With r2SCAN+rVV10, we obtain for Hg2MnZnS2Se2 in P1, no. 1 (biaxially strained by -1.5% in the (001) plane) a magnetization M of 0.00 μ_B/atom.